Calculated properties

Ga$_{2}$TeS$_{2}$ (space group Cc, No. 9), substitutional nitrogen on the tellurium site (NTe) by r2SCAN+rVV10 with HSE06 band edges (remark: further charges may be stable) -> acceptor level (0/-) above E$_{v}$ 0.14 eV, acceptor level (0/-) below E$_{c}$ 2.39 eV
Hf3GeO8 (space group P-43m), interstitial Hf by DFT-HSE06 -> transition level (4+/3+) above E$_{v}$ 3.09 eV, transition level (4+/3+) below E$_{c}$ 3.01 eV, triple donor level (3+/2+) above E$_{v}$ 3.45 eV, triple donor level (3+/2+) below E$_{c}$ 2.65 eV
Ga$_{4}$Sb$_{3}$As (space group P$\bar{4}$3m, No. 215), substitutional oxygen on the arsenic site (OAs) by DFT-HSE06 -> donor level (+/0) above E$_{v}$ 0.39 eV, donor level (+/0) below E$_{c}$ 0.07 eV, acceptor level (0/-) above E$_{v}$ 0.41 eV, acceptor level (0/-) below E$_{c}$ 0.06 eV
Sr$_{2}$Bi$_{2}$O$_{7}$ (space group Imma, No. 74), substitutional lanthanum on the strontium site (LaSr), at (0, 0, 0), Wyckoff 4a by DFT-HSE06 (remark: further charges may be stable) -> donor level (+/0) above E$_{v}$ 1.66 eV, donor level (+/0) below E$_{c}$ 0.01 eV
Cu$_{2}$InGaS$_{4}$ (space group I$\bar{4}$, No. 82), hydrogen interstitial (H$_\text{i}$) by r2SCAN with HSE06 band edges -> transition level (+/-) above E$_{v}$ 1.25 eV, transition level (+/-) below E$_{c}$ 0.42 eV
MgZrN$_{2}$ (space group I4$_{1}$/amd, No. 141), nitrogen monovacancy (VN) by DD-RSH-CAM (remark: further charges may be stable) -> triple donor level (3+/2+) above E$_{v}$ 0.86 eV, triple donor level (3+/2+) below E$_{c}$ 0.88 eV, double donor level (2+/+) above E$_{v}$ 1.54 eV, double donor level (2+/+) below E$_{c}$ 0.21 eV, donor level (+/0) above E$_{v}$ 1.75 eV, donor level (+/0) below E$_{c}$ 0.00 eV
CdBe$_{2}$Se$_{3}$ (space group Fdd2, No. 43), substitutional indium on the cadmium site (InCd) by DFT-HSE06 -> donor level (+/0) above E$_{v}$ 2.64 eV, donor level (+/0) below E$_{c}$ 0.71 eV, acceptor level (0/-) above E$_{v}$ 2.65 eV, acceptor level (0/-) below E$_{c}$ 0.69 eV
Rb2Ag4S3 (space group C2/m), interstitial Ag by DFT-HSE06 (remark: further charges may be stable) -> donor level (+/0) above E$_{v}$ 0.92 eV, donor level (+/0) below E$_{c}$ 0.02 eV